DFT results

With r²SCAN+rVV10, we obtain for orthorhombic Bi1 Cs2 Cu1 (Cmcm) a volume of the unit cell of 653.8 Å³, a number of formula units Z of 4 and a volume per atom of 40.86 Å³.

Calculations on tetragonal Mg4 Pt5 Ti1 (P4/mmm) with PET-OMAD-S (machine-learned potential) yield a unit cell volume of 153.4 Å³ and a number of atoms in the cell of 10.